Computed values

crystal & symmetry & theory & E$_{coh}$ (DMC) [eV atom⁻¹] & measured \\
\hline
LiIO$_3$ & Pna2$_1$ & diffusion Monte Carlo on cohesion (with LDA's fixed nodes) & 3.16 & - \\
SrCaMgAs$_2$ & Cmc2$_1$ & diffusion Monte Carlo on cohesion (with LDA's fixed nodes) & 3.42 & - \\
8H-SiC & - & diffusion Monte Carlo on cohesion (with LDA's fixed nodes) & 6.50 & SiC (zinc blende, F-43m): cohesive energy 1185 kJ/mol \\
chalcopyrite-type BeSiP$_2$ & - & diffusion Monte Carlo on cohesion (with LDA's fixed nodes) & 4.14 & - \\
CsAlS$_2$ & C2/c & diffusion Monte Carlo on cohesion (with LDA's fixed nodes) & 4.14 & - \\
CaSbO$_2$I & Cmcm & diffusion Monte Carlo on cohesion (with LDA's fixed nodes) & 4.30 & - \\
RbBS$_3$ & P2$_1$/c & diffusion Monte Carlo on cohesion (with LDA's fixed nodes) & 3.99 & - \\